DFT results

SrFe2C2 [I4/mmm] was studied in HSE06, where its cell volume V equals 125.9 Å³, its number of formula units Z equals 2 and its volume per atom equals 12.59 Å³.
SnGe3P4 [R-3m] was studied in r2SCAN+D3(BJ), where its unit-cell volume (hexagonal axes) equals 1099 Å³, its number of formula units Z equals 6 and its volume per atom equals 22.90 Å³.